First-principles data

[r2SCAN meta-GGA] lanthanum aluminum germanide (LaAlGe) (space group Cmcm): calculated density = 5.72 g/cm^3, energy of cohesion = 4.49 eV atom⁻¹, N(EF) = 0.334 per eV per atom
[DFT (PBE)] MgH2P2O5 (space group Fdd2): calculated density = 1.12 g/cm^3, energy of cohesion = 4.68 eV atom⁻¹
[r²SCAN+rVV10] TlAu2I3 (space group P-421m): calculated density = 7.82 g/cm^3, energy relative to the most stable decomposition products = 63 meV/atom, energy of cohesion = 2.60 eV atom⁻¹
[r²SCAN+D4] Ta2BSe2 (space group P-3m1): calculated density = 9.74 g/cm^3, energy relative to the most stable decomposition products = 13 meV/atom, N(EF) = 0.31 per eV per atom
[DFT (PBE)] Na3AlH4I2 (space group Cmc21): calculated density = 1.84 g/cm^3, energy relative to the most stable decomposition products = 39 meV/atom, energy of cohesion = 2.39 eV atom⁻¹
[r2SCAN meta-GGA] MgAu2Sn3 (space group P-4m2): calculated density = 9.06 g/cm^3, energy relative to the most stable decomposition products = 19 meV/atom, energy of cohesion = 3.32 eV atom⁻¹, N(EF) = 0.35 per eV per atom
[r2SCAN meta-GGA] Pb2B2O5 (space group C2/c): calculated density = 6.42 g/cm^3, energy relative to the most stable decomposition products = 228 meV/atom, energy of cohesion = 5.41 eV atom⁻¹
[r2SCAN meta-GGA] HfCuGe (space group P-62m): calculated density = 11.01 g/cm^3, energy relative to the most stable decomposition products = 89 meV/atom, energy of cohesion = 5.17 eV atom⁻¹, N(EF) = 0.60 per eV per atom
[r²SCAN+rVV10] Rb2LuAuBr6 (space group I4/mmm): calculated density = 4.97 g/cm^3, energy relative to the most stable decomposition products = 111 meV/atom, energy of cohesion = 3.45 eV atom⁻¹
[r2SCAN meta-GGA] ScCoBN (space group P4/nmm): calculated density = 5.39 g/cm^3, energy relative to the most stable decomposition products = 75 meV/atom, energy of cohesion = 6.09 eV atom⁻¹, N(EF) = 0.25 per eV per atom
[DFT (PBEsol)] LuCu2Si2 (space group I4/mmm): calculated density = 8.027 g/cm^3, mean nearest-neighbour distance = 2.453 angstrom, length of lattice vector a = 3.864 angstrom, c-axis length = 9.926 angstrom, average nearest-neighbor distance at the 16-coordinate Lu site = 3.055 angstrom; vs experiment: a = 3.907, c = 9.995 Å (ThCr2Si2 type, powder, 300 K, X-ray diffraction)
[DFT (PBE)] IrBe (space group Cmcm): calculated density = 15.19 g/cm^3, energy relative to the most stable decomposition products = 78 meV/atom, energy of cohesion = 6.01 eV atom⁻¹, N(EF) = 0.58 per eV per atom
[DFT (PBE)] Ni3P4 (space group C2/m): calculated density = 5.45 g/cm^3, energy relative to the most stable decomposition products = 87 meV/atom, energy of cohesion = 4.39 eV atom⁻¹, N(EF) = 0.35 per eV per atom
[r²SCAN+rVV10] CsOH·4H2O (space group Cm): calculated density = 2.38 g/cm^3, energy relative to the most stable decomposition products = 31 meV/atom, energy of cohesion = 3.56 eV atom⁻¹
[r²SCAN+rVV10] Pd3Hg4Pb3 (space group Im-3m): calculated density = 12.91 g/cm^3, energy relative to the most stable decomposition products = 64 meV/atom, energy of cohesion = 2.68 eV atom⁻¹, N(EF) = 0.38 per eV per atom
[DFT (PBE)] KPbLuF6 (space group P-6): calculated density = 6.77 g/cm^3, energy relative to the most stable decomposition products = 39 meV/atom, energy of cohesion = 4.84 eV atom⁻¹